Calculated properties

An O vacancy defect in CsNa8B21O36 (No. 82) (site 8g at 0.1 0.79 0.96, in the growth that favours it most) was studied in r²SCAN with HSE06 band edges (remark: further charges may be stable), where its ΔE_f(q = +2) with the Fermi energy at the VBM equals -6.00 eV, its ΔE_f(q = +1) with the Fermi energy at the VBM equals -1.66 eV and its ΔE_f(q = 0) with the Fermi energy at the VBM equals 1.68 eV. Bi-site Te in Sr4BiI5 (No. 12) (in the growth that favours it most) was studied in r²SCAN+rVV10 with HSE06 band edges, where its ΔE_f(q = +1) with the Fermi energy at the VBM equals -1.44 eV and its ΔE_f(q = 0) with the Fermi energy at the VBM equals 0.44 eV. Interstitial Ga in La3GaO6 (No. 36) (in the growth that favours it most) was studied in r²SCAN with HSE06 band edges (remark: further charges may be stable), where its ΔE_f(q = +3) with the Fermi energy at the VBM equals -5.72 eV, its ΔE_f(q = +2) with the Fermi energy at the VBM equals -2.57 eV, its ΔE_f(q = +1) with the Fermi energy at the VBM equals 0.18 eV, its ΔE_f(q = 0) with the Fermi energy at the VBM equals 4.34 eV, its ΔE_f(q = -1) with the Fermi energy at the VBM equals 8.41 eV and its ΔE_f(q = -2) with the Fermi energy at the VBM equals 12.44 eV. Te on the Bi site in Bi2TeO6 (No. 14) (in equilibrium with the phases into which the crystal would decompose) was studied in r²SCAN with HSE06 band edges (remark: further charges may be stable), where its ΔE_f(q = +1) with the Fermi energy at the VBM equals -1.24 eV, its ΔE_f(q = 0) with the Fermi energy at the VBM equals 2.56 eV and its ΔE_f(q = -1) with the Fermi energy at the VBM equals 5.78 eV. Within r²SCAN with HSE06 band edges, N on O's site in LiTaO2 (P63/mmc) (in the growth that favours it most) (remark: further charges may be stable) is found to have a ΔE_f(q = -1) with the Fermi energy at the VBM of 1.44 eV. F-site S in Sn(PF6)F (No. 1) (site 1a at 0.03 0.95 0.43, in the growth that favours it most) was studied in r²SCAN+rVV10 with HSE06 band edges (remark: further charges may be stable), where its ΔE_f(q = +1) with the Fermi energy at the VBM equals 0.38 eV, its ΔE_f(q = 0) with the Fermi energy at the VBM equals 2.22 eV and its ΔE_f(q = -1) with the Fermi energy at the VBM equals 4.61 eV. Within r²SCAN with HSE06 band edges, La on the Zn site in La3ZnAlS7 (No. 173) (in the growth that favours it most) is found to have a ΔE_f(q = +1) with the Fermi energy at the VBM of -0.02 eV, a ΔE_f(q = 0) with the Fermi energy at the VBM of 2.66 eV, a ΔE_f(q = -1) with the Fermi energy at the VBM of 5.40 eV and a ΔE_f(q = -2) with the Fermi energy at the VBM of 8.68 eV. Lu-site Zr in orthorhombic lutetium molybdate (in the growth that favours it most) was studied in r²SCAN with HSE06 band edges (remark: further charges may be stable), where its ΔE_f(q = +1) with the Fermi energy at the VBM equals -3.36 eV and its ΔE_f(q = 0) with the Fermi energy at the VBM equals 1.30 eV. Interstitial N in K3P6N11 (No. 213) (in equilibrium with the phases into which the crystal would decompose) was studied in r²SCAN with HSE06 band edges, where its ΔE_f(q = +3) with the Fermi energy at the VBM equals 3.00 eV, its ΔE_f(q = +2) with the Fermi energy at the VBM equals 2.18 eV, its ΔE_f(q = +1) with the Fermi energy at the VBM equals 2.63 eV, its ΔE_f(q = 0) with the Fermi energy at the VBM equals 4.65 eV and its ΔE_f(q = -3) with the Fermi energy at the VBM equals 12.30 eV. Interstitial O in PtP2O6 (Pmna) (in the growth that favours it most) was studied in r²SCAN with HSE06 band edges (remark: further charges may be stable), where its ΔE_f(q = 0) with the Fermi energy at the VBM equals 2.54 eV, its ΔE_f(q = -1) with the Fermi energy at the VBM equals 3.94 eV and its ΔE_f(q = -2) with the Fermi energy at the VBM equals 6.65 eV. Al on Si's site in Al4SiO8 (C2/m) (in the growth that favours it most) was studied in r²SCAN with HSE06 band edges (remark: further charges may be stable), where its ΔE_f(q = -1) with the Fermi energy at the VBM equals 2.14 eV. A Ba vacancy defect in BaTe4O9 (No. 15) (in the growth that favours it most) was studied in r²SCAN with HSE06 band edges (remark: further charges may be stable), where its ΔE_f(q = 0) with the Fermi energy at the VBM equals 3.14 eV and its ΔE_f(q = -2) with the Fermi energy at the VBM equals 5.34 eV. N on O's site in clinoenstatite (MgSiO3) (P21/c) (site 4e at 0.39 0.22 0.51, in the growth that favours it most) was studied in r²SCAN with HSE06 band edges, where its ΔE_f(q = +1) with the Fermi energy at the VBM equals 1.36 eV, its ΔE_f(q = 0) with the Fermi energy at the VBM equals 2.21 eV and its ΔE_f(q = -1) with the Fermi energy at the VBM equals 5.06 eV. Ge-site Al in low-temperature germanium disulfide (No. 43) (site 8a at 0 0 0, in the growth that favours it most) was studied in r²SCAN+rVV10 with HSE06 band edges, where its ΔE_f(q = +1) with the Fermi energy at the VBM equals 1.01 eV, its ΔE_f(q = 0) with the Fermi energy at the VBM equals 1.07 eV and its ΔE_f(q = -1) with the Fermi energy at the VBM equals 2.16 eV. Cd-site Y in hexagonal cadmium telluride (in the growth that favours it most) was studied in r²SCAN+rVV10 with HSE06 band edges, where its ΔE_f(q = +1) with the Fermi energy at the VBM equals 0.01 eV, its ΔE_f(q = 0) with the Fermi energy at the VBM equals 1.61 eV and its ΔE_f(q = -1) with the Fermi energy at the VBM equals 3.80 eV. Within r²SCAN with HSE06 band edges, a F vacancy defect in YIrF6 (No. 148) (in the growth that favours it most) is found to have a ΔE_f(q = +1) with the Fermi energy at the VBM of 1.90 eV, a ΔE_f(q = 0) with the Fermi energy at the VBM of 2.87 eV and a ΔE_f(q = -1) with the Fermi energy at the VBM of 5.15 eV.